At the DFT-PBEsol level, CoNi3Cu2 in P-3m1 shows a volume of the conventional unit cell of 128.3 Å³, a number of formula units Z of 2 and a volume per atom of 10.69 Å³.
According to CHGNet 0.3.0 (machine-learned potential), Ag2NiPbO4 in P2/m (remark: not the ground state) has a volume of the conventional unit cell of 117.6 Å³ and a number of atoms in the cell of 8.
At the SCAN level, NbRh3 in Pm-3m shows a volume of the conventional unit cell of 57.37 Å³ and a number of formula units Z of 1.
At the r2SCAN+U+rVV10 level, CsBiMnCl6 in P312 shows a volume of the conventional unit cell (Z = 1) of 307.9 Å³.